compound, space group, functional, result
Sr2Mg3Au6, R-3c, DFT-r2SCAN, states at Fermi level with spin-orbit coupling 0.36 per eV per atom
La3Cu2Sn4 intermetallic, C2/m, DFT-r2SCAN, states at Fermi level with spin-orbit coupling 0.36 per eV per atom
Hf2TiCu2Zn5, P4/mbm, DFT-r2SCAN, states at Fermi level with spin-orbit coupling 0.34 per eV per atom; cohesive energy with spin-orbit coupling 3.42 eV/atom
Sr6Sn2ON, Fm-3m, r2SCAN+rVV10, states at Fermi level with spin-orbit coupling 0.45 per eV per atom
ytterbium rhodium arsenide (Yb4Rh7As6), Im-3m, DFT-r2SCAN, states at Fermi level with spin-orbit coupling 2.17 per eV per atom
ErAu2, I4/mmm, DFT-r2SCAN, states at Fermi level with spin-orbit coupling 0.33 per eV per atom
BiMn2GaS6, P21/m, DFT-r2SCAN, states at Fermi level with spin-orbit coupling 0.30 per eV per atom
Ce2CI2, R-3m, r2SCAN+rVV10, states at Fermi level with spin-orbit coupling 1.35 per eV per atom
calcium copper antimonide (CaCu2Sb2), I4/mmm, DFT-r2SCAN, states at Fermi level with spin-orbit coupling 0.42 per eV per atom
Ti2TaAu intermetallic, P4/mmm, DFT-r2SCAN, states at Fermi level with spin-orbit coupling 0.88 per eV per atom
Ba12Pd5Pt intermetallic, C2/m, r2SCAN+rVV10, states at Fermi level with spin-orbit coupling 0.45 per eV per atom
Y8As3PTe3, R-3m, r2SCAN+rVV10, states at Fermi level with spin-orbit coupling 0.45 per eV per atom
Sc4Rh2Au intermetallic, R-3m, DFT-r2SCAN, states at Fermi level with spin-orbit coupling 0.42 per eV per atom
lithium palladium mercury germanide (Li2Pd4HgGe), R-3m, DFT-r2SCAN, states at Fermi level with spin-orbit coupling 0.43 per eV per atom
PdGeTe, Pca21, DFT-r2SCAN, states at Fermi level with spin-orbit coupling 0.14 per eV per atom
Ta2Nb4C3As3, C2/c, DFT-r2SCAN, states at Fermi level with spin-orbit coupling 0.31 per eV per atom
Sc2TaNbC4, P2/m, DFT-r2SCAN, states at Fermi level with spin-orbit coupling 0.13 per eV per atom; cohesive energy with spin-orbit coupling 7.33 eV/atom
In2GaBi, P21/m, r2SCAN+rVV10, states at Fermi level with spin-orbit coupling 0.40 per eV per atom
Sc5TaRh6 intermetallic, Cmmm, DFT-r2SCAN, states at Fermi level with spin-orbit coupling 0.71 per eV per atom; cohesive energy with spin-orbit coupling 5.87 eV/atom
lanthanum zirconium rhodium antimonide (La2ZrRh4Sb3), P-4m2, DFT-r2SCAN, states at Fermi level with spin-orbit coupling 0.74 per eV per atom
HfTa2C2, Immm, DFT-r2SCAN, states at Fermi level with spin-orbit coupling 0.28 per eV per atom; cohesive energy with spin-orbit coupling 8.03 eV/atom
MgPdPt2, P4/mmm, DFT-r2SCAN, states at Fermi level with spin-orbit coupling 0.97 per eV per atom
YMgIr, Pnma, DFT-r2SCAN, states at Fermi level with spin-orbit coupling 0.43 per eV per atom; cohesive energy with spin-orbit coupling 4.75 eV/atom
rubidium barium osmium oxide (RbBa2OsO6), P21/c, DFT-r2SCAN, states at Fermi level with spin-orbit coupling 0.22 per eV per atom